First-principles data

H6Li2O6Sn in P2_1/c by the study of doping limits (r²SCAN, against HSE06's band edges) -> p-type pinning energy relative to the VBM 2.26 eV
InO6Tl3 in R3 by the study of doping limits (r²SCAN, against HSE06's band edges) -> p-type pinning energy relative to the VBM 1.17 eV, CBM energy minus n-type Fermi-level pinning energy -2.63 eV
S3SbSc in P2_1/m by the study of doping limits (r²SCAN+rVV10, against HSE06's band edges) -> p-type pinning energy relative to the VBM -0.47 eV